DFT results

formula	space group	theory	result
Au1 N1 Sr2	R3m	r2SCAN	ab-plane effective electron mass 0.20 m₀; electron effective mass along c 0.77 m₀
Ga2 Se5	I4/m	r²SCAN+rVV10	ab-plane effective electron mass 0.30 m₀; electron effective mass along c 0.50 m₀
Ce2 Pu1 Rb3 S6	C2/m	r²SCAN+rVV10	effective electron mass at 5° to the a* axis 37 m₀; m<sub>e</sub>*[010] 41 m₀
Dy2 K3 O6 Tm1	C2/m	r2SCAN	effective electron mass at 11° to the [101] direction 0.66 m₀; electron mass transverse to that direction 0.67 m₀
GeHF5	Cc	r²SCAN+rVV10	effective electron mass at 15° to the [10−1] direction 0.75 m₀; m<sub>e</sub>*[010] 0.80 m₀; effective electron mass at 21° to the [101] direction 0.88 m₀
C3H4ON2S	P-1	r²SCAN+rVV10	effective electron mass at 22° to the [110] direction 0.66 m₀; electron effective mass at 11° from the c axis 2.8 m₀; effective electron mass at 22° to the [1−10] direction 5.9 m₀
Cd1 Ge1 Na2 Se4	C2	r²SCAN+rVV10	electron effective mass at 2° from the normal to the ab plane 0.22 m₀; m<sub>e</sub>*[010] 0.28 m₀; conduction-band effective mass at 2° from the a axis 0.29 m₀